Calculated properties

| compound | symmetry | case | method | remark | result |
|---|---|---|---|---|---|
| TaNbMo2 | Fm-3m | - | DFT-r2SCAN | - | lowest Γ-point phonon frequency excluding acoustic modes (imaginary reported as negative) 188.5 1/cm; electron-phonon interaction constant lambda 0.273; 300 K electron mean free path 15.70 nm |
| NbRuGa2 | I-4m2 | - | DFT-PBEsol | - | lowest Γ-point phonon frequency excluding acoustic modes (imaginary reported as negative) 100.5 1/cm |
| Nb4CN3 | P4/mmm | - | DFT-PBEsol | - | lowest Γ-point phonon frequency excluding acoustic modes (imaginary reported as negative) -61.33 1/cm |
| TiTaN | P3m1 | - | PET-OMat-S (machine-learned potential) | - | lowest Γ-point phonon frequency excluding acoustic modes (imaginary reported as negative) 145.0 1/cm |
| Cs2HgO2 | I4/mmm | - | DFT-PBEsol | - | lowest Γ-point phonon frequency excluding acoustic modes (imaginary reported as negative) 47.34 1/cm; average lattice thermal conductivity at room temperature 1.111 W m⁻¹ K⁻¹; phonon thermal conductivity κ_ph in the plane normal to c at room temperature 0.882 W m⁻¹ K⁻¹; directionally averaged lattice thermal conductivity at room temperature without isotope scattering 1.112 W m⁻¹ K⁻¹ |
| ordered Mg0.5Zn0.5O | P-6m2 | - | DFT-PBEsol | - | lowest Γ-point phonon frequency excluding acoustic modes (imaginary reported as negative) 196.4 1/cm |
| Nb2MoRu | P4/mmm | - | PET-MAD-S 1.6 (machine-learned potential) | - | lowest Γ-point phonon frequency excluding acoustic modes (imaginary reported as negative) 118.4 1/cm |
| NbTi3N4 | Cmmm | - | GFN1-xTB (tight binding) | - | lowest Γ-point phonon frequency excluding acoustic modes (imaginary reported as negative) -64.27 1/cm |
| GeSSe | - | two-dimensional crystal | DFT (LDA) | - | lowest Γ-point phonon frequency excluding acoustic modes (imaginary reported as negative) 126.0 1/cm |
| NaSi2N3 | Cmc2_1 | -1.6% uniaxial strain along [010] | DFT-PBEsol | - | lowest Γ-point phonon frequency excluding acoustic modes (imaginary reported as negative) 201.2 1/cm; mean clamped-ion dielectric constant 4.198; static refractive index n(0) averaged over directions 2.049 |
| RuIrGeV | P4mm | - | DFT-PBEsol | - | lowest Γ-point phonon frequency excluding acoustic modes (imaginary reported as negative) 58.57 1/cm |
| ScAuP | P-62m | - | PET-OMat-S (machine-learned potential) | - | lowest Γ-point phonon frequency excluding acoustic modes (imaginary reported as negative) 41.43 1/cm |
| Ti2NbC2N | I4mm | - | DFT-PBEsol | - | lowest Γ-point phonon frequency excluding acoustic modes (imaginary reported as negative) 210.2 1/cm; ρ_ph(300 K) in the ab plane 19.62 uOhm cm; 300 K lattice-scattering resistivity along c 19.72 uOhm cm; electron-phonon interaction constant lambda 0.633; 300 K electron mean free path 4.797 nm |
| PbSnO2 | R3m | - | DFT-PBE | - | lowest Γ-point phonon frequency excluding acoustic modes (imaginary reported as negative) 55.33 1/cm; mean clamped-ion dielectric constant 10.11 |
| SrMg2N2 | P-3m1 | +1.6% uniaxial strain along [11-20] | DFT-PBEsol | - | lowest Γ-point phonon frequency excluding acoustic modes (imaginary reported as negative) 132.5 1/cm; average lattice thermal conductivity at room temperature 8.958 W m⁻¹ K⁻¹; phonon thermal conductivity κ_ph in the plane normal to c at room temperature 9.996 W m⁻¹ K⁻¹; κ_L,c(300 K) 6.881 W m⁻¹ K⁻¹; directionally averaged lattice thermal conductivity at room temperature without isotope scattering 9.081 W m⁻¹ K⁻¹ |
| LaPb3 | Pm-3m | - | PBE+D3(BJ) | - | lowest Γ-point phonon frequency excluding acoustic modes (imaginary reported as negative) 58.28 1/cm |
| Al2PAs | R-3m | - | DFT-r2SCAN | - | lowest Γ-point phonon frequency excluding acoustic modes (imaginary reported as negative) 128.5 1/cm |
| Al2CGe | P6_3/mmc | - | MACE-MPA-0 (machine-learned potential) | - | lowest Γ-point phonon frequency excluding acoustic modes (imaginary reported as negative) 41.20 1/cm |
| cubic KTaO3 | - | at 2 GPa | DFT-PBEsol | doubtful | lowest Γ-point phonon frequency excluding acoustic modes (imaginary reported as negative) 98.79 1/cm |
| LiN3 | R-3m | - | SevenNet-l3i5 (machine-learned potential) | - | lowest Γ-point phonon frequency excluding acoustic modes (imaginary reported as negative) 127.1 1/cm |
| cristobalite-type BPO4 | - | - | DFT-PBEsol | - | lowest Γ-point phonon frequency excluding acoustic modes (imaginary reported as negative) 225.3 1/cm; average lattice thermal conductivity at room temperature 47.40 W m⁻¹ K⁻¹; phonon thermal conductivity κ_ph in the plane normal to c at room temperature 49.70 W m⁻¹ K⁻¹; κ_L,c(300 K) 42.80 W m⁻¹ K⁻¹; directionally averaged lattice thermal conductivity at room temperature without isotope scattering 47.61 W m⁻¹ K⁻¹ |
| TaNbC2 | P-6m2 | - | DFT-PBEsol | - | lowest Γ-point phonon frequency excluding acoustic modes (imaginary reported as negative) 118.8 1/cm |
| InGaAlP3 | P3m1 | +2.4% uniaxial strain along [0001] | DFT-PBEsol | - | lowest Γ-point phonon frequency excluding acoustic modes (imaginary reported as negative) 60.21 1/cm; average lattice thermal conductivity at room temperature 31.56 W m⁻¹ K⁻¹; phonon thermal conductivity κ_ph in the plane normal to c at room temperature 36.05 W m⁻¹ K⁻¹; κ_L,c(300 K) 22.59 W m⁻¹ K⁻¹; directionally averaged lattice thermal conductivity at room temperature without isotope scattering 32.11 W m⁻¹ K⁻¹ |
| NiRuAl | P3m1 | - | DFT-PBEsol | - | lowest Γ-point phonon frequency excluding acoustic modes (imaginary reported as negative) 121.1 1/cm |
| hexagonal close-packed Ti | - | at 6 GPa | PET-MAD-S 1.6 (machine-learned potential) | - | lowest Γ-point phonon frequency excluding acoustic modes (imaginary reported as negative) 109.2 1/cm |
| TiSiO4 | I-4m2 | -1.2% uniaxial strain along [110] | DFT-PBEsol | - | lowest Γ-point phonon frequency excluding acoustic modes (imaginary reported as negative) 240.4 1/cm; average lattice thermal conductivity at room temperature 23.66 W m⁻¹ K⁻¹; phonon thermal conductivity κ_ph in the plane normal to c at room temperature 24.41 W m⁻¹ K⁻¹; κ_L,c(300 K) 22.15 W m⁻¹ K⁻¹; directionally averaged lattice thermal conductivity at room temperature without isotope scattering 23.81 W m⁻¹ K⁻¹ |
| AlBNAs | R3m | - | DFT-PBEsol | - | lowest Γ-point phonon frequency excluding acoustic modes (imaginary reported as negative) 151.7 1/cm |
| Hf2Pd | I4/mmm | - | DFT-r2SCAN | - | lowest Γ-point phonon frequency excluding acoustic modes (imaginary reported as negative) 112.2 1/cm |
| TaSe2 | - | two-dimensional crystal | PET-OMat-S (machine-learned potential) | - | lowest Γ-point phonon frequency excluding acoustic modes (imaginary reported as negative) 135.7 1/cm |
| tetragonal GeS2 | I-42d | - | DFT-PBEsol | - | lowest Γ-point phonon frequency excluding acoustic modes (imaginary reported as negative) 90.63 1/cm; average lattice thermal conductivity at room temperature 4.922 W m⁻¹ K⁻¹; phonon thermal conductivity κ_ph in the plane normal to c at room temperature 4.227 W m⁻¹ K⁻¹; κ_L,c(300 K) 6.313 W m⁻¹ K⁻¹; directionally averaged lattice thermal conductivity at room temperature without isotope scattering 5.043 W m⁻¹ K⁻¹ |
| rhombohedral BaTiO3 | R3m | +2.4% biaxial strain in the (0001) plane, other dimensions held | PET-OMat-S+D3(BJ) (machine-learned potential) | - | lowest Γ-point phonon frequency excluding acoustic modes (imaginary reported as negative) 139.9 1/cm |
| HfPtSi | F-43m | - | DFT-PBEsol | - | lowest Γ-point phonon frequency excluding acoustic modes (imaginary reported as negative) 184.6 1/cm; average lattice thermal conductivity at room temperature 27.44 W m⁻¹ K⁻¹; directionally averaged lattice thermal conductivity at room temperature without isotope scattering 28.25 W m⁻¹ K⁻¹ |